Simulation summary

Measurements on BaAl2Se4 (P4/nnc) find a density of 4.18 g/cm³ (directly measured density). When BaAl2Se4 (P4/nbm) is calculated with r2SCAN+rVV10, the shear modulus is 19.5 GPa, the Young's modulus is 49.0 GPa, the Poisson ratio is 0.25, the density is 4.23 g/cm³, the hydrostatic bulk modulus is 32.4 GPa and the universal anisotropy index is 0.35.
We ran HISS on MoB4 (molybdenum boride) (#71) and found that its bulk modulus is 311 GPa.
When intermetallic Pu2Pd2In (#127) is calculated with r2SCAN, the highest phonon frequency is 157 cm-1, the mean phonon frequency is 86 cm-1, the Debye temperature of the mean phonon frequency is 165 K, the widest phonon gap is 21 cm-1, the zero point energy is 16.0 meV/atom and the isochoric specific heat at 298 K is 0.150 J/(g K).
When Zr2Pd3Zn (P4mm) is calculated with r2SCAN, the volume is 17.1 Å³ per atom.
When Ca2CoIrO6 (calcium cobalt iridium oxide) (#14) is calculated with HSE06, the computed band gap is 1.52 eV.
When Tl2UPu2Se6 (thallium uranium plutonium selenide) (#12) is calculated with HSE06, the computed least direct gap is 1.90 eV.
When Cu3Si (copper silicide) (#59) is calculated with r2SCAN, the colour CIELAB (L*) is 70, the colour CIELAB (a*) is 1, the colour CIELAB (b*) is -12 and the colour CIELAB (C*) is 12.
We ran r2SCAN on LaMnOSe2 (C2/m) and found that its nearest neighbours (Mn–O) is 1.94 Å, its nearest neighbours (La–O) is 2.41 Å and its nearest neighbours (Mn–Se) is 2.59 Å.
We ran r2SCAN on K6AmO6 (R-3) and found that its energy above hull is 0.0 meV/atom, its cohesive energy is 3.68 eV/atom, its density is 3.92 g/cm³ and its formation energy with spin-orbit coupling is -1.859 eV/atom.
When intermetallic Mg2Sc2Pd3Pt9 (#42) is calculated with r2SCAN, the density is 14.87 g/cm³, the mean distance to the nearest neighbour is 2.773 Å, the lattice constant a is 7.893 Å, the lattice constant b is 7.951 Å and the lattice constant c is 15.75 Å.
We ran r2SCAN+U+rVV10 on LiMnI4 (lithium manganese iodide) (#10) and found that its computed layer band gap is 0.00 eV.
In experiments on Mo0.5Ru0.5 (alloy), the band gap is 0 eV (a metal, no gap). We ran HSE12s+SOC on intermetallic MoRu (#11) and found that its computed band gap is 0.00 eV.
We ran rVV10 on a two-dimensional structure of MoReSe4 (molybdenum rhenium selenide) (#59) (1-layer) and found that its cleavage energy is 0.48 J/m².
When K2AlF6 (potassium aluminum fluoride) (#164) (P = 10 GPa) is calculated with PBEsol, the volume is 11.5 Å³ per atom.
We ran LDA on CaSrGaSi (calcium strontium gallium silicide) (#38) (remark: doubtful) and found that its mean Fermi velocity is 3.510 10⁵ m/s.
We ran r2SCAN on intermetallic LaRhGa2 (#65) and found that its interband ε2 (0.5 eV) is 45, its interband ε2 (0.75 eV) is 44, its interband ε2 (1 eV) is 34, its interband ε2 (1.25 eV) is 25, its interband ε2 (1.5 eV) is 16 and its interband ε2 (2 eV) is 13.
When intermetallic BaIrIn5 (#123) is calculated with r2SCAN, the computed band gap is 0.00 eV.
When zirconium on the lanthanum site in LaGaOS2 (#57) (under the most favorable growth conditions for the defect) is calculated with r2SCAN with HSE06 band edges, the formation energy with Fermi level in mid gap is 3.15 eV.
We ran HSE06 on LaBi3Ge3Se9S3 (#161) and found that its computed band gap is 2.22 eV.
When Mg3Te2Se (#9) is calculated with r2SCAN+rVV10 and r2SCAN, the strongest Raman line is 285 cm-1, the strongest Raman line percent of area is 43, the strongest Raman line efficiency is 65 ×10⁻⁹ per cm per sr, the total Raman efficiency is 150 ×10⁻⁹ per cm per sr and the mean electronic permittivity is 4.79.
When K2NiF4-type Ca2GeO4 is calculated with r2SCAN, the electron Frohlich coupling is 2.13, the electron polaron binding is 151 meV, the electron polaron mass is 0.68 m_e, the hole Frohlich coupling is 4.10, the hole polaron binding is 297 meV and the mean longitudinal polar phonon is 69 meV.
In the lab, Bi4Si3O12 (I-43d) shows a static permittivity of 13.7 (eulytite, single crystal, 298 K). When eulytite (Bi4Si3O12) is calculated with RPBE, the static dielectric constant is 15.9.
We ran r2SCAN+D3(BJ) on Ti3S3Se2Te (#146) and found that its lattice constant a is 6.063 Å, its lattice constant c is 18.23 Å, its density is 4.510 g/cm³, its mean distance to the nearest neighbour is 2.475 Å, its shortest distance from Se to its first shell of neighbours is 2.566 Å and its longest distance from Se to its first shell of neighbours is 2.566 Å.
We ran r2SCAN on CuSc5S4 (copper scandium sulfide) (#12) and found that its unscreened plasma energy of free electrons is 2.60 eV, its least unscreened plasma energy over polarisations is 2.30 eV, its lowest plasmon is 12.21 eV, its plasmonic quality −ε1/ε2 at 633 nm is 0.66, its sunlight absorbed by an opaque piece is 45 % and its daylight through a 10 nm film is 51 %.